Compound & Symmetry & Method & Result \\
\hline
Ruddlesden-Popper Ba2PbO4 & I4/mmm & HSE06 & volume of the conventional unit cell 246.0 Å³; number of formula units Z 2 \\
sulvanite-type Cu3NbTe4 & - & r2SCAN+rVV10 & volume of the conventional unit cell (8 atoms) 212.2 Å³; volume per atom 26.53 Å³ \\
zinc-blende HgSe & F-43m & optB86b-vdW & volume of the conventional unit cell 238.4 Å³; number of formula units Z 4; volume per atom 29.80 Å³ \\
Cu5Co3 & P-6m2 & MEAM (force field) & volume of the conventional unit cell (8 atoms) 103.5 Å³ \\
KMnSb & P4/nmm & PBEsol & volume of the conventional unit cell (6 atoms) 165.6 Å³; volume per atom 27.59 Å³ \\
TiVCl6 & Fdd2 & PBE & volume of the conventional unit cell 1616 Å³; number of formula units Z 8 \\
In2SeS & R3m & PET-MAD-S 1.6+D3(BJ) (machine-learned potential) & volume of the conventional unit cell (hexagonal axes) 333.4 Å³; number of formula units Z 3 \\
MnAl3N4 & Pm & r²SCAN & volume of the conventional unit cell (8 atoms) 85.92 Å³ \\
Cu2ThBr6 & P-31m & rVV10 & volume of the conventional unit cell 253.3 Å³; number of atoms in the cell 9 \\
Mg4SnTe5 & Imm2 & r²SCAN & volume of the conventional unit cell 716.6 Å³; number of atoms in the cell 20; volume per atom 35.83 Å³ \\
Sc4CuAgGa6 & Fmm2 & BEEF-vdW & volume of the conventional unit cell (48 atoms) 866.1 Å³; volume per atom 18.04 Å³ \\
MnAu4 & I4/m & HSE06 & volume of the conventional unit cell (Z = 2) 172.7 Å³; volume per atom 17.27 Å³ \\
CsKPH & P3m1 & BEEF-vdW & volume of the conventional unit cell (4 atoms) 138.7 Å³ \\
SrCoPuO6 & P-31c & r2SCAN+U & volume of the conventional unit cell (Z = 2) 249.8 Å³ \\
AgW3 & Fm-3m & r²SCAN & volume of the conventional unit cell 259.9 Å³; number of formula units Z 4; volume per atom 16.24 Å³ \\
SrCa2Cd3O6 & C2/m & r2SCAN+rVV10 & volume of the conventional unit cell 329.5 Å³; number of atoms in the cell 24; volume per atom 13.73 Å³ \\